| Formula | Symmetry | Functional | Result |
|---|---|---|---|
| RuSbAs | No. 10 | r²SCAN | N(E_F) including spin-orbit coupling 0.02 per eV per atom |
| In5I6 | No. 12 | r2SCAN+rVV10 | N(E_F) including spin-orbit coupling 0.34 per eV per atom |
| Hf4CoSi | No. 97 | r²SCAN | N(E_F) including spin-orbit coupling 0.67 per eV per atom; cohesive energy per atom with spin-orbit coupling (SOC) 6.02 eV atom⁻¹ |
| SrMg2Pt | No. 63 | r²SCAN | N(E_F) including spin-orbit coupling 0.52 per eV per atom |
| Hg2InSe | C2/m | r2SCAN+rVV10 | N(E_F) including spin-orbit coupling 0.019 per eV per atom |
| Ta2Nb3Au | No. 123 | r²SCAN | N(E_F) including spin-orbit coupling 0.94 per eV per atom |
| Ti12Al3Sb | No. 47 | r²SCAN | N(E_F) including spin-orbit coupling 0.95 per eV per atom |
| Lu3Pt | No. 62 | r²SCAN | N(E_F) including spin-orbit coupling 0.98 per eV per atom; cohesive energy per atom with spin-orbit coupling (SOC) 5.19 eV atom⁻¹ |